Mg₅CdO₆ (P2/m) by PBEsol => unit-cell volume 120.3 Å³, number of formula units Z 1
B8 magnesium oxide by r2SCAN => unit-cell volume (Z = 2) 37.44 Å³
BaAlSi (P-6m2) by PBEsol => unit-cell volume 80.56 Å³, number of formula units Z 1
Ni2Se3 (R-3m) by vdW-DF-cx => unit-cell volume (hexagonal axes) 251.4 Å³, number of atoms in the cell 15
Ag₅Cu₂Au (Pmm2) by EAM (force field) => unit-cell volume 127.5 Å³, number of formula units Z 1
LiVTe₃O₁₂ (P2) by PBE+U => unit-cell volume (17 atoms) 214.9 Å³, volume per atom 12.64 Å³
HfSi₃O₈ (P2/m) by SevenNet-l3i5 (machine-learned potential) => unit-cell volume 109.4 Å³, number of atoms in the cell 12
BiMg2Se3F (P21/c) by r²SCAN+rVV10 => unit-cell volume (Z = 4) 601.4 Å³
GaSiO₂(BO₃) (P1) by r2SCAN => unit-cell volume (Z = 10) 848.0 Å³
Ca2Al2O5 (Ima2) by r²SCAN+rVV10 => unit-cell volume 402.5 Å³, number of formula units Z 4
TaNbMoRh (F-43m) by PBEsol => unit-cell volume 255.0 Å³, number of formula units Z 4
MgCd₂ (Fmmm) by PET-OMat-S (machine-learned potential) => unit-cell volume 264.4 Å³, number of atoms in the cell 12
K₂ZnO₂ (Immm) by PBEsol+U => unit-cell volume 172.6 Å³, number of formula units Z 2
diamond cubic tin by SevenNet-l3i5 (machine-learned potential) => unit-cell volume (8 atoms) 294.6 Å³
SrGaGe₂ (P-3m1) by r2SCAN => unit-cell volume (Z = 2) 192.3 Å³
Mg2PtSn (P4/mmm) by LDA => unit-cell volume 73.60 Å³, number of atoms in the cell 4, volume per atom 18.40 Å³
Ta2TiMoSi4 (Pmm2) by PBEsol => unit-cell volume 120.4 Å³, number of atoms in the cell 8, volume per atom 15.05 Å³
Hf3Fe2Ni (I4/mmm) by PBEsol => unit-cell volume (Z = 4) 361.7 Å³
MgCd2SnO4 (P3m1) by PBEsol => unit-cell volume (8 atoms) 125.6 Å³
VIr₃ (Pm-3m) by vdW-DF3-opt2 => unit-cell volume (Z = 1) 55.37 Å³
LaAgTa₂O₇ (I-4m2) by PBEsol => unit-cell volume 318.9 Å³, number of formula units Z 2, volume per atom 14.49 Å³
Tl5LaBr8 (I-4) by r²SCAN+rVV10 => unit-cell volume (Z = 2) 901.3 Å³
Ni2B (I4/mcm) by PBE => unit-cell volume 105.6 Å³, number of atoms in the cell 12
SrPtO₃ (P6₃mc) by r2SCAN => unit-cell volume (Z = 2) 145.1 Å³, volume per atom 14.51 Å³
PtCu₅Au₆ (Immm) by r2SCAN => unit-cell volume (24 atoms) 356.9 Å³
MgLaAgIn (F-43m) by r2SCAN => unit-cell volume (16 atoms) 399.3 Å³, volume per atom 24.95 Å³
SrZrO₃ (strontium zirconate) (Cm) by PBE => unit-cell volume 463.1 Å³, number of formula units Z 6
K6Ag6BrF23 (Cm) by r2SCAN => unit-cell volume 1232 Å³, number of atoms in the cell 72, volume per atom 17.11 Å³
NiP₂Se₇ (P2₁2₁2₁) by r²SCAN+rVV10 => unit-cell volume (Z = 4) 970.8 Å³
BeSiN2 (P3m1) by PBE => unit-cell volume 30.48 Å³, number of atoms in the cell 4
cubic MgPb₂TeO₆ by PET-OMAD-S (machine-learned potential) => unit-cell volume (Z = 4) 519.9 Å³, volume per atom 13.00 Å³
MnP-type IrSi (Pnma) by r2SCAN => unit-cell volume 113.0 Å³, number of formula units Z 4